Simulation summary

| crystal | space group | theory | result |
|---|---|---|---|
| Sr3Au3Si | #12 | r²SCAN | energy above the convex hull 37 meV per atom; cohesive energy 3.65 eV atom⁻¹; DOS at EF 0.42 per eV per atom; γ_bare 6.93 mJ/(mol K²); density ρ 7.57 g/cm3; formation enthalpy with spin-orbit coupling -0.751 eV atom⁻¹ |
| Ba4SrAl5Sn | P-6m2 | r²SCAN | energy above the convex hull 0.0 meV per atom; cohesive energy 3.28 eV atom⁻¹; DOS at EF 0.24 per eV per atom; γ_bare 6.2 mJ/(mol K²); density ρ 4.25 g/cm3; formation enthalpy with spin-orbit coupling -0.447 eV atom⁻¹ |
| YScNiCu | #216 | r²SCAN | energy above the convex hull 70 meV per atom; cohesive energy 4.46 eV atom⁻¹; DOS at EF 0.72 per eV per atom; γ_bare 6.84 mJ/(mol K²); density ρ 5.87 g/cm3 |
| KNbSi3O9 | #188 | a learned potential, harmonic, on a structure that the potential relaxed and DFT didn't | MLIP ratio of the top to the bottom of the first phonon gap (1 if gapless) 1.07; EZP (ML potential) 90.5 meV per atom; vibrational entropy at 298 K by a learned potential 232 J/(mol K) |